First-principles data

r²SCAN+rVV10 predicts that Na3TlLa3YSe8 [R-3m, #166] has a conventional cell volume (hexagonal axes, 48 atoms) of 1360 Å³ and a volume per atom of 28.34 Å³. PBEsol predicts that CsAuCdTe2 [Cmme, #67] has a unit cell volume of 705.9 Å³ and a number of formula units Z of 4. MACE-MPA-0+D3(BJ) (machine-learned potential) gives Na2Si2O5 (sodium disilicate) [P4/mmm, #123] a volume of the unit cell of 86.94 Å³ and a number of atoms in the cell of 9. r²SCAN+rVV10 gives MnSi2Bi [Cmcm] a cell volume V (16 atoms) of 285.8 Å³. r²SCAN predicts that ScRhGe [P-62m, #189] has a unit cell volume (Z = 3) of 147.6 Å³ and a volume per atom of 16.40 Å³. AM05 gives AgCuHgSnS4 [I-4] a volume of the unit cell (Z = 2) of 360.7 Å³. HSE06 gives MgCu2GeTe3Se [Cm, #8] a unit-cell volume of 434.0 Å³, a number of atoms in the cell of 16 and a volume per atom of 27.13 Å³. PBE predicts that Lu6AuHg [Pm-3, #200] has a volume of the unit cell (Z = 1) of 204.2 Å³ and a volume per atom of 25.52 Å³. r²SCAN gives YPtIn [Pnma, #62] a conventional cell volume (Z = 4) of 261.5 Å³. r²SCAN predicts that SrZr2SnS6 [Pmc2_1, #26] has a unit cell volume of 477.4 Å³ and a number of formula units Z of 2. rMS-RPBEl predicts that BaGaAlS4 [P4/nbm] has a unit cell volume of 380.8 Å³ and a number of formula units Z of 2. PET-OMat-S (machine-learned potential) predicts that orthorhombic iron tetraboride has a unit cell volume (Z = 2) of 71.60 Å³ and a volume per atom of 7.160 Å³. LDA gives Hf2AuAl3 [R-3m, #166] a conventional cell volume (hexagonal axes, 18 atoms) of 299.5 Å³. r²SCAN gives CsTl(SO4)2 [R-3, #148] a unit cell volume (hexagonal axes, 36 atoms) of 581.4 Å³ and a volume per atom of 16.15 Å³. MACE-MPA-0 (machine-learned potential) gives SrPtPb [P213] a volume of the conventional unit cell of 361.9 Å³, a number of formula units Z of 4 and a volume per atom of 30.16 Å³. r²SCAN+rVV10 gives Al2NP [Amm2] a unit-cell volume (24 atoms) of 405.6 Å³ and a volume per atom of 16.90 Å³. LDA predicts that ordered Cd0.2Zn0.8Te0.6Se0.4 [Cm, #8] has a conventional cell volume (20 atoms) of 519.6 Å³. r²SCAN gives MnV2O7 [C2] a volume of the conventional unit cell of 247.8 Å³ and a number of atoms in the cell of 20. r²SCAN gives HfGaAlSi [I-4m2, #119] a unit-cell volume of 129.5 Å³ and a number of formula units Z of 2. r²SCAN predicts that Hf4GaN2 [P6_3/mmc, #194] has a cell volume V (Z = 2) of 216.3 Å³. r²SCAN gives Ta3B [Pmmn, #59] a unit cell volume of 1174 Å³ and a number of atoms in the cell of 80. r²SCAN+rVV10 predicts that BaHI2 [C2/m, #12] has a unit cell volume of 618.1 Å³ and a number of atoms in the cell of 16. PBEsol predicts that Rh4Pt6Ni2CuAu3 [P1, #1] has a unit cell volume (Z = 1) of 228.7 Å³. r²SCAN+rVV10 gives Li2CaC3 [I4/mmm] a conventional cell volume (Z = 2) of 135.8 Å³ and a volume per atom of 11.32 Å³.